Calculated properties

DFT (PBEsol) run on Lu2MnNi2 in Immm finished: theoretical band gap = 0.00 eV
DFT (r2SCAN) run on Ca2(OH)2IBr in Cm finished: b-axis hole mass mh,b = 0.34 m_e
r²SCAN with the coupling to phonons run on D022 HfAl3 in I4/mmm finished: γ (r2SCAN) = 3.31 mJ/(mol K²)
DFT (r2SCAN) run on tetragonal Li2TiTaIr2Ga2 in P-4m2, No. 115 finished: asymmetry parameter η of the Ta EFG tensor = 0.00, magnitude of e²qQ/h at the Ta site = 195 MHz, Ta NQR frequency ν_NQR (highest line) = 41.8 MHz